First-principles data

[r²SCAN] MgHgZn3Se5 (R3m) (remark: doubtful): c-axis component of the lattice thermal conductivity tensor at 300 K = 0.682 W/m-K
[GGA-PBEsol] Al3AsSb2 (P3m1), (0001)-plane biaxial strain: -2.4% (remark: doubtful: two programs disagree under PBEsol): c-axis component of the lattice thermal conductivity tensor at 300 K = 22.81 W/m-K
[r²SCAN] MgZn5S5Se (P3m1) (remark: doubtful): c-axis component of the lattice thermal conductivity tensor at 300 K = 9.139 W/m-K
[r²SCAN] GeSi2 (I41/amd), -2% uniaxial deformation along [100] (remark: doubtful: two programs disagree under PBEsol): c-axis component of the lattice thermal conductivity tensor at 300 K = 53.28 W/m-K